Q: What does r²SCAN+rVV10 with HSE06 band edges give for a vertical GeSe/HgI2 heterostructure of monolayers?
A: The band offset CBM(top layer) − CBM(bottom layer) is 0.693 eV.

Task: estimate the DD-PBE0 result for BaHOI (space group P63mc).
Answer: theoretical smallest direct gap 5.942 eV

Q: What does r²SCAN with HSE06 band edges give for N at the O position (NO) in ScYO3 (space group Ibca) (Wyckoff site 16f, x = 0.12, y = 0.11, z = 0.16, optimal growth conditions for forming this defect)?
A: The formation energy with the Fermi level at midgap is 1.76 eV.

Task: estimate the DFT (r2SCAN) result for CuSc2Si (space group Amm2).
Answer: elastic constant C44 53.3 GPa, elastic constant C55 75.5 GPa and elastic constant C66 84.0 GPa

Task: estimate the DFT-PBEsol result for Cu3AuMg2 (space group R-3m).
Answer: average volume per atom 15.0 Å3/atom

Task: estimate the r²SCAN+U result for Rb3Li2PuBr9 (space group P-3m1).
Answer: magnitude of the Pu spin magnetic moment with spin-orbit coupling 3.82 μB

Task: estimate the DFT (r2SCAN) result for SnIr2RhMg2Y3 (space group Amm2).
Answer: compression modulus 102 GPa

Q: What does r²SCAN+rVV10 give for ZrCuKTeS2 (space group Cmcm)?
A: The partial DOS of Cu 3d states at EF per eV and Cu atom is 0.013, the partial DOS of Zr 4d states at EF per eV and Zr atom is 0.23, the partial DOS of Te 5s states at EF per eV and Te atom is 0.001, the partial DOS of Te 5p states at EF per eV and Te atom is 0.040 and the partial DOS of S 3p states at EF per eV and S atom is 0.015.

Task: estimate the r²SCAN+rVV10 result for Ni3B(011) grown on LiCl(100).
Answer: minimum atom–atom distance between film and substrate 2.27 Å and interface dipole potential 1.10 eV

Q: What does r²SCAN+rVV10 with HSE06 band edges give for N at the S position (NS) in GaBi3S6 (space group Cmc21) (Wyckoff 8b, (x, y, z) = (0.16, 0.24, 0.78))?
A: The (3+/2+) CTL above the VBM is 0.18 eV, the (3+/2+) CTL below the CBM is 1.96 eV, the (2+/+) CTL above the VBM is 0.41 eV, the (2+/+) CTL below the CBM is 1.73 eV, the (+/-) CTL above the VBM is 0.88 eV and the (+/-) CTL below the CBM is 1.26 eV.

Q: What does DFT (r2SCAN) give for a neutral Rh vacancy (VRh) in Rh3ErB (space group Pm-3m) (Rh-rich conditions)?
A: The defect formation energy without geometry optimisation is 1.94 eV.

Q: What does DFT (r2SCAN) give for MoWV2C3 (space group Cm)?
A: The theoretical band gap in the presence of spin-orbit coupling is 0.00 eV.